Calculated properties

ScPO4 [Cmcm] / r²SCAN / minimum phosphorus–oxygen bond distance d_min 1.51 Å / minimum scandium–oxygen bond distance d_min 2.03 Å
SnIn3Ni [No. 12] / r²SCAN / minimum nickel–indium bond distance d_min 2.59 Å / minimum nickel–tin bond distance d_min 2.59 Å
ZnRb2SiTe4 [No. 121] / r²SCAN+rVV10 / minimum silicon–tellurium bond distance d_min 2.54 Å / minimum zinc–tellurium bond distance d_min 2.69 Å / shortest Rb–Rb distance 3.48 Å
PtRuTa2 [No. 12] / r²SCAN / minimum tantalum–ruthenium bond distance d_min 2.71 Å / minimum tantalum–platinum bond distance d_min 2.72 Å
Ga6PtCa [No. 123] / r²SCAN / shortest Ga–Ga distance 2.43 Å / minimum platinum–gallium bond distance d_min 2.57 Å / minimum calcium–gallium bond distance d_min 3.26 Å
Co2YTlCl8 [No. 148] / r²SCAN+U+rVV10 / minimum cobalt–chlorine bond distance d_min 2.20 Å / minimum yttrium–chlorine bond distance d_min 2.64 Å / minimum thallium–chlorine bond distance d_min 3.58 Å
SnZnPdIr [No. 119] / r²SCAN / minimum iridium–tin bond distance d_min 2.75 Å / minimum iridium–zinc bond distance d_min 2.75 Å / minimum palladium–zinc bond distance d_min 2.75 Å
EuNiAmSbO6 [F-43m] / r²SCAN+U / minimum antimony–oxygen bond distance d_min 1.95 Å / minimum nickel–oxygen bond distance d_min 2.01 Å / minimum americium–oxygen bond distance d_min 2.80 Å / minimum europium–oxygen bond distance d_min 2.80 Å
PdNiLaSbAs [No. 129] / r²SCAN / minimum nickel–arsenic bond distance d_min 2.43 Å / minimum nickel–antimony bond distance d_min 2.54 Å / minimum palladium–antimony bond distance d_min 2.68 Å / minimum lanthanum–arsenic bond distance d_min 3.20 Å
Pd6Ba2GeTe [No. 12] / r²SCAN / minimum palladium–germanium bond distance d_min 2.46 Å / minimum palladium–tellurium bond distance d_min 2.68 Å / minimum barium–palladium bond distance d_min 3.22 Å
MnC4N6 [No. 136] / r²SCAN / minimum carbon–nitrogen bond distance d_min 1.16 Å / minimum manganese–nitrogen bond distance d_min 2.16 Å
MnCaSrSe3 [No. 63] / r²SCAN+rVV10 / minimum manganese–selenium bond distance d_min 2.48 Å / minimum calcium–selenium bond distance d_min 2.94 Å / minimum strontium–selenium bond distance d_min 3.16 Å